Computed values

1. alpha-ditantalum carbide: r2SCAN meta-GGA square root of the per-axis mean-square displacement (MSD) of Ta at 298 K 0.047 Å, square root of the per-axis mean-square displacement (MSD) of C at 298 K 0.057 Å
2. Ca2V3O8 (C2/m): r2SCAN+U square root of the per-axis mean-square displacement (MSD) of Ca at 298 K 0.079 Å, square root of the per-axis mean-square displacement (MSD) of V at 298 K 0.071 Å, square root of the per-axis mean-square displacement (MSD) of O at 298 K 0.082 Å
3. Ba₂SrIn₂As₄ (C2/m, no. 12): r2SCAN+rVV10 square root of the per-axis mean-square displacement (MSD) of Ba at 298 K 0.115 Å, square root of the per-axis mean-square displacement (MSD) of Sr at 298 K 0.105 Å, square root of the per-axis mean-square displacement (MSD) of In at 298 K 0.105 Å, square root of the per-axis mean-square displacement (MSD) of As at 298 K 0.104 Å
4. SrCa(O₂)₂ (C2, no. 5): r2SCAN meta-GGA square root of the per-axis mean-square displacement (MSD) of Sr at 298 K 0.080 Å, square root of the per-axis mean-square displacement (MSD) of Ca at 298 K 0.083 Å, square root of the per-axis mean-square displacement (MSD) of O at 298 K 0.096 Å
5. Y2Cu2O5 (Pna21): r2SCAN meta-GGA square root of the per-axis mean-square displacement (MSD) of Y at 298 K 0.072 Å, square root of the per-axis mean-square displacement (MSD) of Cu at 298 K 0.080 Å, square root of the per-axis mean-square displacement (MSD) of O at 298 K 0.081 Å
6. Fe13Ge3 (Pm-3m): r2SCAN meta-GGA square root of the per-axis mean-square displacement (MSD) of Fe at 298 K 0.084 Å, square root of the per-axis mean-square displacement (MSD) of Ge at 298 K 0.095 Å
7. BaHg₂O₂Cl₂ (P4/mbm, no. 127): r2SCAN meta-GGA square root of the per-axis mean-square displacement (MSD) of Ba at 298 K 0.120 Å, square root of the per-axis mean-square displacement (MSD) of Hg at 298 K 0.121 Å, square root of the per-axis mean-square displacement (MSD) of O at 298 K 0.122 Å, square root of the per-axis mean-square displacement (MSD) of Cl at 298 K 0.147 Å
8. mitrofanovite Pt₃Te₄: r2SCAN+rVV10 square root of the per-axis mean-square displacement (MSD) of Pt at 298 K 0.075 Å, square root of the per-axis mean-square displacement (MSD) of Te at 298 K 0.081 Å
9. Sm₄Ge₃S₁₂ (R3c, no. 161): r2SCAN meta-GGA square root of the per-axis mean-square displacement (MSD) of Sm at 298 K 0.121 Å, square root of the per-axis mean-square displacement (MSD) of Ge at 298 K 0.096 Å, square root of the per-axis mean-square displacement (MSD) of S at 298 K 0.113 Å
10. ScFe₄Al₈ (I4/mmm, no. 139): r2SCAN meta-GGA square root of the per-axis mean-square displacement (MSD) of Sc at 298 K 0.080 Å, square root of the per-axis mean-square displacement (MSD) of Fe at 298 K 0.063 Å, square root of the per-axis mean-square displacement (MSD) of Al at 298 K 0.074 Å
11. CsGdS2 (R-3m): r2SCAN+rVV10 square root of the per-axis mean-square displacement (MSD) of Cs at 298 K 0.127 Å, square root of the per-axis mean-square displacement (MSD) of Gd at 298 K 0.085 Å, square root of the per-axis mean-square displacement (MSD) of S at 298 K 0.092 Å
12. pyrochlore Lu₂V₂O₇: r2SCAN+U square root of the per-axis mean-square displacement (MSD) of Lu at 298 K 0.099 Å, square root of the per-axis mean-square displacement (MSD) of V at 298 K 0.077 Å, square root of the per-axis mean-square displacement (MSD) of O at 298 K 0.083 Å